Computed values

Within GGA-PBEsol, Ag2InBO4 [I-4, no. 82] is found to have an energy of formation of -1.2 eV/atom.
Within r²SCAN+D3(BJ), C4H11NO2 [P2_1/c, no. 14] (at a pressure of 4.5 GPa) (remark: without LO-TO splitting) is found to have a top optical phonon of 3492 cm-1.
V(P) in RuAsP [Pmn2_1, no. 31] (Δμ at the growth limit of lowest defect ΔHf) was studied in r²SCAN with HSE06 band edges, where its formation energy with Fermi level at valence band top (charge -1) equals 3.76 eV, its formation energy with Fermi level at valence band top (charge -2) equals 4.71 eV and its formation energy with Fermi level at valence band top (charge -3) equals 5.83 eV.
Within r²SCAN, La2AuZn7 [P-4m2, no. 115] is found to have a unscreened plasma energy of free electrons of 4.40 eV, a least unscreened plasma energy over polarisations of 3.69 eV, a lowest plasmon of 12.13 eV, a plasmonic quality −ε1/ε2 at 633 nm of 0.74, a sunlight absorbed by an opaque piece of 33 % and a daylight through a 10 nm film of 31 %.
Sc2Rh5B2As [P4/mbm, no. 127] was studied in r²SCAN, where its absorption of a small sphere in water (400 to 700 nm) equals 12 μm²/μm³ and its absorption of a small sphere in water (700 to 1350 nm) equals 4.8 μm²/μm³.
BaCu9Au4 [I4/mcm, no. 140] was studied in r²SCAN, where its resistivity at 300 K of a square wire 8 nm wide in r2SCAN equals 28.2 μΩ cm.
ZrTi2Si [Cmcm] was studied in r²SCAN, where its plasma frequency equals 3.16 eV, its rms Fermi velocity equals 2.72 ×10⁵ m/s, its resistivity times mean free path equals 14.0 ×10⁻¹⁶ Ω m², its lowest plasma frequency equals 1.99 eV, its highest plasma frequency equals 3.95 eV and its resistivity times mean free path along best axis equals 8.86 ×10⁻¹⁶ Ω m².
Within GGA-PBEsol, CsCl-type LaSb [Pm-3m, no. 221] is found to have a calculated band gap of 0.0 eV. Experiment gives LaSb (NaCl type, Fm-3m) a band gap of 0 eV (a metal, no gap).
SbAs3Se6 [P2_1/m, no. 11] was studied in r²SCAN+rVV10, where its elastic constant (C11) equals 45.6 GPa, its elastic constant (C12) equals 21.2 GPa, its elastic constant (C13) equals 15.1 GPa, its elastic constant (C22) equals 94.7 GPa, its elastic constant (C23) equals 13.9 GPa and its elastic constant (C33) equals 29.6 GPa.
amorphous Ti22.8Pb15.8O61.4 was studied in r²SCAN+rVV10 (remark: a learned potential made the glass), where its density equals 6.125 g/cm³, its Young's modulus equals 59.122 GPa, its mean coordination of the cations equals 5.444, its mean bond length equals 2.179 Å and its formation energy equals -2.678 eV/atom.
Nd2NCl [P6_3/mmc, no. 194] was studied in r²SCAN, where its phonon-limited resistivity at 300 K equals 33 μΩ cm.
Within GGA-PBEsol, V(O)^{0} in PdPt3Sc4O14 [R-3m, no. 166] is found to have a change of the net moment by a vacancy of 0.00 μB.
ZrCr6Ge6 [P6/mmm, no. 191] was studied in LDA, where its calculated band gap equals 0.0 eV.
Be(Al) in Al2Se3 [Cc, no. 9] (Wyckoff position 4a (0.16, 0.4, 0.49)) was studied in HSE06 (remark: further charges may be stable), where its transition level above valence band (0/-1) equals 0.48 eV and its transition level below conduction band (0/-1) equals 2.41 eV.
Zr2FeRu [P4/mmm, no. 123] was studied in r²SCAN, where its Neel temperature equals 597 K and its mean field temperature equals 700 K.
Within PET-OMAD-S+D3(BJ) (machine-learned potential), ordered Mg0.5Cd0.5Te [P-4m2, no. 115] ((001) in-plane biaxial strain of -1.2%) is found to have an energy relative to the unstrained cell of 0.822 meV/atom and a mean in-plane stress, positive in tension of -0.349 GPa.